DFT results

1. Ca3RhFeO6 (R-3c, no. 167), neutral antisite Fe on the Rh sublattice, 44-atom simulation cell: PBEsol0 calculated maximum gap around the Fermi energy 3.215 eV, calculated HOMO-LUMO gap 3.215 eV, net magnetic moment of the simulation cell (spin only) 25 μ_B, largest local spin magnetic moment μ_spin 4.096 μ_B
2. Ni2P (P-62m): r²SCAN mean Ni Bader volume 9.8 Å3, mean P Bader volume 13.0 Å3
3. a-LaAlO (atomic ratio La:Al:O = 20:20:60), F replacing O, average over sites, Fermi level at the valence band maximum, referenced to the F2 and O2 molecules: r²SCAN (remark: the same calculation in HSE06 failed its lab check; a learned potential made the glass) E_f (q = +1) -2.77 eV, E_f (q = 0) 1.03 eV, E_f (q = -1) 4.73 eV
4. wurtz-stannite Ag2CdSiS4, Si vacancy: HSE06 (remark: further charges may be stable) (-2/-3) thermodynamic transition level above the valence band edge 1.93 eV, (-2/-3) thermodynamic transition level below the conduction band edge 0.28 eV, (-3/-4) thermodynamic transition level above the valence band edge 1.96 eV, (-3/-4) thermodynamic transition level below the conduction band edge 0.24 eV